Calculated properties

With r²SCAN, we obtain for Sr2BeO3 [Cmce, no. 64] an elongation of the Wulff shape of 1.02, a flatness of the minimum-surface-energy crystal shape of 1.27, a dominant facet family's share of the equilibrium crystal shape (ECS) area of 38 %, a Wulff-shape surface energy Σγ_hkl A_hkl/ΣA_hkl of 0.845 J m-2, a formation energy of a 5 nm nanoparticle of -2.873 eV atom⁻¹ and a sphericity (Wulff construction) of 0.89.
With r²SCAN+U, we obtain for copper(I) dichromate (Cu2Cr2O7) [Fdd2, no. 43] an electron m* (∥ c) of 1.8 m₀, an electron effective mass along the a axis of 2.4 m₀ and an electron effective mass along b of 9.4 m₀.